Calculated properties

When CuPtBa2 (space group R3m, rhombohedral) is calculated with PBEsol, the bulk resistivity × MFP, directional mean is 17.97 10⁻¹⁶ Ω m², the in-plane ρ0 × λ (⊥ c) is 17.32 10⁻¹⁶ Ω m², the (ρλ)_c is 19.44 10⁻¹⁶ Ω m² and the isotropic Poisson ratio (VRH) is 0.333.

We ran PBEsol on SnTiZr2 (space group P4/mmm, tetragonal) and found that its bulk resistivity × MFP, directional mean is 11.99 10⁻¹⁶ Ω m², its in-plane ρ0 × λ (⊥ c) is 12.91 10⁻¹⁶ Ω m², its (ρλ)_c is 10.49 10⁻¹⁶ Ω m² and its isotropic Poisson ratio (VRH) is 0.364.

When La2PSe (space group P4/mmm, tetragonal) is calculated with PBEsol, the bulk resistivity × MFP, directional mean is 19.68 10⁻¹⁶ Ω m², the in-plane ρ0 × λ (⊥ c) is 19.73 10⁻¹⁶ Ω m², the (ρλ)_c is 19.60 10⁻¹⁶ Ω m², the isotropic Poisson ratio (VRH) is 0.267, the aggregate compressional wave velocity VP is 4.813 km/s and the aggregate shear-wave velocity VS is 2.714 km/s.